Crystal & Symmetry & Case & Theory & Remark & Result \\
\hline
AuMg2GaO4 & I-42m & on the lattice of AgMg2GaO4 & HSE06 & - & mean distance to the nearest neighbour 1.943 Å; mean distance from the Au site to its 4 nearest neighbours 2.324 Å \\
silver niobate (AgNbO$_{3}$) & C2/m & (110) facet & r2SCAN & - & surface ionization energy 7.06 eV \\
Ba$_{7}$F$_{34}$Fe$_{6}$Mn & C2/m & - & r2SCAN+U & - & shear modulus 25.3 GPa; Young's modulus 66.2 GPa; Poisson ratio 0.31; density 4.52 g/cm³; hydrostatic bulk modulus 56.8 GPa; universal anisotropy index 0.16 \\
Mo$_{9}$W$_{2}$ & C2/m & - & r2SCAN & - & unscreened plasma energy of free electrons 7.85 eV; least unscreened plasma energy over polarisations 7.70 eV; lowest plasmon 11.02 eV; sunlight absorbed by an opaque piece 34 %; daylight through a 10 nm film 14 %; width of hyperbolic range 0.00 eV \\
BaCa$_{3}$Ir & P6$_{3}$/mmc & - & r2SCAN & - & net spin moment (with spin-orbit coupling) 0.64 μB per formula unit \\
Ba$_{5}$N$_{6}$Zr$_{2}$ & P$\bar{1}$ & - & r2SCAN & - & energy above hull 8 meV/atom; cohesive energy 5.05 eV/atom; density 5.58 g/cm³ \\
CoO$_{6}$Y$_{3}$ & Cmc2$_{1}$ & - & r2SCAN+U & - & shear modulus 59.1 GPa; Young's modulus 156 GPa; Poisson ratio 0.32; density 5.28 g/cm³; hydrostatic bulk modulus 141 GPa; universal anisotropy index 0.77 \\
Tl2DyBiS4 & P2/m & - & r2SCAN+rVV10 & - & electron density of states mass 0.30 m_e; effective density of conduction states at 300 K 4.2e+18 per cm³; distance to the next conduction band 0.41 eV; hole mass 0.46 m_e; hole density of states mass 0.47 m_e; effective density of valence states at 300 K 8.1e+18 per cm³ \\
strontium lanthanum gallate (SrLaGaO$_{4}$) & I4mm & Y-for-Sr substitution ($\mathrm{Y_{Sr}}$) & HSE06 & further charges may be stable & transition level above valence band (+1/0) 4.77 eV; transition level below conduction band (+1/0) 0.01 eV \\
As$_{6}$Ba$_{3}$Fe$_{4}$Li$_{2}$ & Fmmm & - & r2SCAN & - & energy above competing phases -28 meV/atom \\
Fe$_{4}$PtV & F$\bar{4}$3m & - & r2SCAN & - & states at Fermi level with spin-orbit coupling 0.60 per eV per atom; cohesive energy with spin-orbit coupling 4.85 eV/atom \\
ZnCrTeO6 & P-31c & - & r2SCAN + spin-orbit coupling & - & orbital moments (spins along [210], Cr) -0.038 μB \\